Computed values

PBE predicts that MoCo₂Cl₇ (Cmcm, #63) has an enthalpy of formation of -0.73 eV/atom.